intermetallic MgPt₂Ni (space group #123), spins antiparallel between neighbouring (100) planes / HSE (remark: doubtful: it includes the strain energy of another functional's geometry) / energy relative to the ferromagnetic start -28.16 meV per Ni atom